Calculated properties

r²SCAN+DMFT at 600 K with a fixed double counting gives C1 Os1 V2 in P6₃/mmc a magnetic-ion share of the DMFT DOS at the gap edge where that share is smaller (0 if gapless or if a wide band sets the gap) of 0.00 % and an electronic heat capacity coefficient by DMFT of 5.96 mJ/(mol K²).

r2SCAN gives La1 Ni12 in I4/mmm an E_hull of 59 meV/atom, an energy of cohesion of 4.65 eV atom⁻¹, a density of states at the Fermi energy of 1.13 per eV per atom, a bare electronic specific heat coefficient γ of 34.4 mJ/(mol K²) and a ρ of 8.80 g/cm^3.

r2SCAN gives Ir3 La2 Si1 in R3̄m an E_hull of 109 meV/atom, an energy of cohesion of 6.52 eV atom⁻¹, a density of states at the Fermi energy of 0.54 per eV per atom, a bare electronic specific heat coefficient γ of 7.68 mJ/(mol K²), a ρ of 13.06 g/cm^3 and a SOC-corrected formation energy of -0.855 eV atom⁻¹.

PBEsol+DMFT gives Au1 Nb2 in I4/mcm a Sommerfeld coefficient of 6.726 mJ/(mol K²).

r2SCAN gives As1 La1 P1 Ru2 in I4mm an E_hull of 26 meV/atom, an energy of cohesion of 5.57 eV atom⁻¹, a density of states at the Fermi energy of 0.50 per eV per atom, a bare electronic specific heat coefficient γ of 5.90 mJ/(mol K²) and a ρ of 8.07 g/cm^3.

r²SCAN+U gives Cr1 F5 Rb2 in Pnma a vibrational entropy at 50 K of 28.8 J/(mol K), a vibrational entropy at 100 K of 83.2 J/(mol K), a vibrational entropy at 200 K of 172.8 J/(mol K), a vibrational entropy at 298 K of 237.6 J/(mol K), a vibrational entropy at 600 K of 366.4 J/(mol K) and a vibrational entropy at 1000 K of 466.4 J/(mol K).

r2SCAN predicts that Al3 Ba1 Ge3 in Pm3̄n has an E_hull of 74 meV/atom, an energy of cohesion of 3.77 eV atom⁻¹, a density of states at the Fermi energy of 0.14 per eV per atom, a bare electronic specific heat coefficient γ of 2.24 mJ/(mol K²) and a ρ of 4.12 g/cm^3.

r2SCAN predicts that wurtzite-stannite Cu2CdGeS4 in Pmn21 has a vibrational entropy at 50 K of 33.6 J/(mol K), a vibrational entropy at 100 K of 90.4 J/(mol K), a vibrational entropy at 200 K of 186.4 J/(mol K), a vibrational entropy at 298 K of 255.2 J/(mol K), a vibrational entropy at 600 K of 388.0 J/(mol K) and a vibrational entropy at 1000 K of 488.0 J/(mol K).

r²SCAN+rVV10 predicts that Au1 Sn1 Te1 in Pca2₁ has an E_hull of 19 meV/atom, an energy of cohesion of 3.44 eV atom⁻¹, a density of states at the Fermi energy of 0.46 per eV per atom, a bare electronic specific heat coefficient γ of 3.27 mJ/(mol K²), a ρ of 9.51 g/cm^3 and a SOC-corrected formation energy of -0.180 eV atom⁻¹.

PBEsol+DMFT predicts that B19 VPt in Pmma has a Sommerfeld coefficient of 6.554 mJ/(mol K²).

PBEsol+DMFT gives C₈H₅NiS₅ in P2₁ a Sommerfeld coefficient of 18.03 mJ/(mol K²).

r²SCAN+rVV10 gives Ag1 La3 O1 in Pnma an E_hull of 20 meV/atom, an energy of cohesion of 5.07 eV atom⁻¹, a density of states at the Fermi energy of 0.67 per eV per atom, a bare electronic specific heat coefficient γ of 7.85 mJ/(mol K²) and a ρ of 7.07 g/cm^3.